Task: estimate the rVV10 result for Ge2SbAlTe5 (space group P3m1, no. 156).
Answer: unit cell volume (18 atoms) 546.7 Å³ and volume per atom 30.37 Å³

Task: estimate the MACE-MPA-0 (machine-learned potential) result for ReK2RbO4 (space group I-4, no. 82).
Answer: unit cell volume (Z = 2) 325.3 Å³

Q: What does DFT-r2SCAN give for AlCd2AgTe4 (space group I-4, no. 82)?
A: The unit cell volume is 526.7 Å³, the number of formula units Z is 2 and the volume per atom is 32.92 Å³.

Q: What does rVV10 give for BiSbSe3 (space group Pmn2_1, no. 31)?
A: The unit cell volume is 586.0 Å³ and the number of atoms in the cell is 20.

Q: What does DFT-r2SCAN give for Zr2BaF10 (space group C2/c, no. 15)?
A: The unit cell volume is 799.2 Å³ and the number of atoms in the cell is 52.

Q: What does r²SCAN0 give for LuMoO4 (space group P2/c)?
A: The unit cell volume is 138.2 Å³ and the number of atoms in the cell is 12.

Q: What does DFT (LDA) give for C15 Ni2Ca?
A: The unit cell volume is 338.2 Å³ and the number of atoms in the cell is 24.

Q: What does DFT-r2SCAN give for Rh4Mn3As (space group R-3m, no. 166)?
A: The unit cell volume (hexagonal axes, Z = 3) is 335.3 Å³.

Q: What does DFT-r2SCAN give for AuGeTe4 (space group C2/m)?
A: The unit cell volume (12 atoms) is 324.4 Å³.

Q: What does r²SCAN+rVV10 give for C5H9Br3O2 (space group P2_1/m, no. 11)?
A: The unit cell volume (Z = 2) is 437.8 Å³.

Q: What does DFT-r2SCAN give for dimanganese nitride (Mn2N) (space group P6_3/mmc, no. 194)?
A: The unit cell volume (6 atoms) is 51.53 Å³.

Q: What does HISS give for Au4Pd6LaCa (space group Immm, no. 71)?
A: The unit cell volume is 465.4 Å³, the number of atoms in the cell is 24 and the volume per atom is 19.39 Å³.